Computed values

Within r2SCAN+U, Li2Ni3F12 (R-3, #148) is found to have a volume of the unit cell (hexagonal axes) of 507.4 Å³ and a number of atoms in the cell of 51.
GeTiO4 (Cmmm) was studied in MACE-MPA-0 (machine-learned potential), where its volume of the unit cell equals 122.5 Å³, its number of atoms in the cell equals 12 and its volume per atom equals 10.21 Å³.
NiFe (Pm-3m, #221) was studied in DFT-r2SCAN, where its volume of the unit cell equals 23.11 Å³ and its number of atoms in the cell equals 2.
Within DFT-PBE, CsZnBi (P2_13, #198) is found to have a volume of the unit cell (12 atoms) of 477.6 Å³.
Mg3ZnAl (C2/m) was studied in DFT-PBEsol, where its volume of the unit cell (20 atoms) equals 396.0 Å³ and its volume per atom equals 19.80 Å³.
Within DFT-PBEsol, NaLi4NBr2 (R-3m, #166) is found to have a volume of the unit cell (hexagonal axes) of 390.6 Å³, a number of atoms in the cell of 24 and a volume per atom of 16.27 Å³.
Within DFT-r2SCAN, V7O5 (I4/mmm, #139) is found to have a volume of the unit cell (Z = 2) of 248.9 Å³ and a volume per atom of 10.37 Å³.
t-zirconia was studied in DFT-PBEsol, where its volume of the unit cell equals 66.52 Å³ and its number of formula units Z equals 2.
Within DFT-PBEsol, copper metaborate (I-42d, #122) is found to have a volume of the unit cell (Z = 12) of 740.9 Å³.
Within DFT-r2SCAN, potassium hexafluoroiodate (R-3, #148) is found to have a volume of the unit cell (hexagonal axes, 24 atoms) of 374.4 Å³.
CoNi2In3 (P-3m1, #164) was studied in DFT-r2SCAN (remark: doubtful), where its volume of the unit cell (Z = 1) equals 91.87 Å³.
Within DFT (LDA), tantalum pentoxide (I4/mmm, #139) is found to have a volume of the unit cell (14 atoms) of 258.3 Å³.
Zn2P2SeS5 (P-1, #2) was studied in HSE06+D3, where its volume of the unit cell equals 389.0 Å³ and its number of formula units Z equals 2.
Within DFT-r2SCAN, Sc3P2 (Pnma, #62) is found to have a volume of the unit cell of 380.4 Å³ and a number of formula units Z of 4.
Within DFT (LDA), ScRhPtSn (I-4m2, #119) is found to have a volume of the unit cell of 129.7 Å³ and a number of formula units Z of 2.
Ga3PAs2 (I-4m2) was studied in DFT-PBEsol, where its volume of the unit cell (Z = 2) equals 261.6 Å³.
Na2SrThSe4 (P2/m, #10) was studied in r2SCAN+rVV10, where its volume of the unit cell equals 222.5 Å³, its number of atoms in the cell equals 8 and its volume per atom equals 27.81 Å³.
Ca2AgIn (P4/mmm, #123) was studied in TPSS, where its volume of the unit cell equals 107.0 Å³, its number of formula units Z equals 1 and its volume per atom equals 26.76 Å³.
Within BLYP, ruthenium (Im-3m, #229) is found to have a volume of the unit cell (2 atoms) of 29.90 Å³.
Within MACE-MPA-0 (machine-learned potential), VRuCoNi (Pmmm, #47) is found to have a volume of the unit cell (Z = 1) of 48.23 Å³.
Within EAM (force field), CoAl4 (I4/mmm) is found to have a volume of the unit cell of 154.7 Å³, a number of atoms in the cell of 10 and a volume per atom of 15.47 Å³.
ZnMnF6 (R-3, #148) was studied in DFT-r2SCAN, where its volume of the unit cell (hexagonal axes, 24 atoms) equals 280.3 Å³ and its volume per atom equals 11.68 Å³.
Within DFT-r2SCAN, SrZr(BO3)2 (R-3, #148) is found to have a volume of the unit cell (hexagonal axes, 30 atoms) of 367.5 Å³.
Within DFT-HSE06, RhPtNi2Cu4 (Fmm2) is found to have a volume of the unit cell of 406.0 Å³, a number of formula units Z of 4 and a volume per atom of 12.69 Å³.
Within r2SCAN+rVV10, cobalt monoboride (Pnma, #62) is found to have a volume of the unit cell of 60.08 Å³ and a number of atoms in the cell of 8.
Zr2TaSbN4 (P-6m2, #187) was studied in DFT-r2SCAN, where its volume of the unit cell (Z = 1) equals 105.9 Å³.
tricopper silicide (Pmmn, #59) was studied in DFT-r2SCAN, where its volume of the unit cell (Z = 2) equals 93.04 Å³ and its volume per atom equals 11.63 Å³.
ordered ZnTe0.5S0.5 (P-4m2, #115) was studied in DFT-PBE, where its volume of the unit cell (4 atoms) equals 98.90 Å³.